Simulation summary

formula & symmetry & theory & remark & result \\
\hline
BaPtF & R-3m & PET-MAD-S 1.6 (machine-learned potential) & - & cell volume (hexagonal axes, Z = 6) 417.2 Å³ \\
Cu2Ir & I4/mmm & r2SCAN & - & cell volume (Z = 2) 75.25 Å³ \\
TaTiLaO6 & Pna2_1 & PBE & - & cell volume 461.9 Å³; number of formula units Z 4 \\
Ru2Si3 & P-3m1 & PET-OMAD-S (machine-learned potential) & - & cell volume 68.89 Å³; number of formula units Z 1 \\
Al3Mn3Si2Ge & Fmm2 & TM & doubtful: the cell isn't fully relaxed & cell volume 436.2 Å³; number of formula units Z 4 \\
HgAs2 & C2/m & r2SCAN+rVV10 & - & cell volume 159.5 Å³; number of formula units Z 2 \\
Fe7Rh3PdNi3 & P4mm & PET-OMat-S (machine-learned potential) & - & cell volume (Z = 1) 172.2 Å³ \\
FeTiGe & P6_3/mmc & MACE-MPA-0 (machine-learned potential) & - & cell volume (Z = 2) 82.44 Å³ \\
Si2CGe & P3m1 & PET-OMat-S (machine-learned potential) & - & cell volume (Z = 1) 64.21 Å³ \\
Zn4AuAgZr2 & Amm2 & PBEsol & - & cell volume 264.9 Å³; number of formula units Z 2; volume per atom 16.55 Å³ \\
GaTeCl & Pnnm & r2SCAN+rVV10 & - & cell volume 344.0 Å³; number of atoms in the cell 12; volume per atom 28.67 Å³ \\
MgZn5Se6 & P3m1 & LDA & - & cell volume (12 atoms) 267.8 Å³ \\
Ga2In3P5 & R3m & r2SCAN & - & cell volume (hexagonal axes) 706.2 Å³; number of formula units Z 3 \\
SnSr3SeS3 & R3m & HSE06 & - & cell volume (hexagonal axes) 680.6 Å³; number of atoms in the cell 24 \\
Co2Mo2W & I4mm & PBEsol & - & cell volume 133.6 Å³; number of formula units Z 2 \\
β-GaN & - & PBEsol & - & cell volume 91.06 Å³; number of atoms in the cell 8 \\
TiHfSi4 & F222 & PBEsol & - & cell volume (24 atoms) 356.5 Å³ \\
SnSi3O8 & Cmmm & PBEsol & - & cell volume 212.8 Å³; number of formula units Z 2 \\
pyrite-type GeN2 & Pa-3 & r2SCAN & - & cell volume (12 atoms) 102.7 Å³ \\
NbMoSSe3 & P3m1 & GFN1-xTB (tight binding) & - & cell volume 109.2 Å³; number of atoms in the cell 6 \\
SnSiGe2O8 & P2/m & PET-MAD-S 1.6 (machine-learned potential) & - & cell volume 115.1 Å³; number of atoms in the cell 12 \\
Al2GaP3 & Imm2 & PET-OMAD-S (machine-learned potential) & - & cell volume (Z = 2) 244.2 Å³; volume per atom 20.35 Å³ \\
PtZrSe4 & P2/m & rev-vdW-DF2 & - & cell volume 138.5 Å³; number of atoms in the cell 6 \\
WCo5Si4 & P4/mmm & r2SCAN+rVV10 & - & cell volume (10 atoms) 108.7 Å³ \\
W2TaGe & Ama2 & r2SCAN & - & cell volume (Z = 4) 253.0 Å³ \\
PaTlO4 & R-3m & r2SCAN & - & cell volume (hexagonal axes, Z = 3) 239.4 Å³ \\
BaSe3 & Cmcm & PET-OMAD-S (machine-learned potential) & - & cell volume (Z = 4) 519.8 Å³; volume per atom 32.49 Å³ \\
TiTaCo2Si2 & Amm2 & rev-vdW-DF2 & - & cell volume 156.7 Å³; number of formula units Z 2 \\
Au2CuZr6 & I4/mmm & r2SCAN & - & cell volume 369.5 Å³; number of atoms in the cell 18 \\
MgCa2Sb2 & Pnma & r2SCAN+rVV10 & - & cell volume 588.2 Å³; number of atoms in the cell 20 \\
W7VZn16O32 & C2 & r2SCAN+U & - & cell volume 1471 Å³; number of formula units Z 2 \\
Al2Sc5N7 & C2/m & PET-OMat-S (machine-learned potential) & - & cell volume 300.5 Å³; number of formula units Z 2; volume per atom 10.73 Å³ \\